Pb2CSn (Ama2) by DFT (r2SCAN) -> volume of the unit cell 419.7 Å³, number of formula units Z 4
GeSi7 (Pm) by DFT (r2SCAN) -> volume of the unit cell 163.1 Å³, number of formula units Z 1
FeB-type YPt by DFT (r2SCAN) -> volume of the unit cell (Z = 4) 176.5 Å³
InGaN2 (Cm) by GFN1-xTB (tight binding) -> volume of the unit cell 358.3 Å³, number of formula units Z 6
LiRh3NbO8 (R-3m) by DFT (r2SCAN) -> volume of the unit cell (hexagonal axes, 39 atoms) 457.5 Å³, volume per atom 11.73 Å³
Al2Si2O7 (P21/m) by SevenNet-0 (machine-learned potential) -> volume of the unit cell (22 atoms) 232.3 Å³
ordered Ta0.5Nb0.5P (P-6m2) by DFT (PBE) -> volume of the unit cell (4 atoms) 64.77 Å³
ThRuSi3 (I4mm) by DFT (r2SCAN) -> volume of the unit cell (10 atoms) 177.0 Å³
3R-CuInO2 by SevenNet-l3i5 (machine-learned potential) -> volume of the unit cell (hexagonal axes) 170.3 Å³, number of atoms in the cell 12, volume per atom 14.19 Å³
HfO2 (Pbca) by DFT (r2SCAN) -> volume of the unit cell (24 atoms) 277.2 Å³
BaFe2O4 (P6322) by r²SCAN+U -> volume of the unit cell 228.2 Å³, number of atoms in the cell 14, volume per atom 16.30 Å³
BaSc2S4 (P21/m) by r²SCAN+rVV10 -> volume of the unit cell 357.1 Å³, number of formula units Z 2
CsRbAu2H6 (I-4m2) by DFT (r2SCAN) -> volume of the unit cell 352.5 Å³, number of formula units Z 2
YbMgSc2O5 (Cmcm) by DFT (PBE) -> volume of the unit cell 418.7 Å³, number of formula units Z 4
CaPd2As2 (I4/mmm) by MACE-MPA-0 (machine-learned potential) -> volume of the unit cell (Z = 2) 193.9 Å³
V2WCN2 (Amm2) by DFT (PBEsol) -> volume of the unit cell 109.2 Å³, number of atoms in the cell 12